Computed values

r2SCAN meta-GGA run on Rh5Pt4 (I4/mmm), +0.75% uniaxial strain along [110] finished: mean atomic volume = 14 Å^3/atom
r2SCAN+rVV10 run on Cs₂HgF (C2/m) finished: electric field gradient (EFG) V_zz at fluorine nuclei = 0.25 ×10²¹ V/m², η_Q(F) = 0.29
r2SCAN meta-GGA run on TlLa3O6 (Ia-3) finished: mass per unit volume = 6.75 g/cm^3, energy relative to competing phases = 81 meV/atom, cohesive energy = 5.99 eV per atom
r2SCAN meta-GGA run on Sr₃Ni₄In₂ (C2/m) finished: density of states at the Fermi level = 0.69 per eV per atom